Zr$_{5}$TiRu$_{4}$ intermetallic (P4/mmm, no. 123) was studied in r²SCAN, where its ΔH$_{f}$ equals -0.56 eV/atom.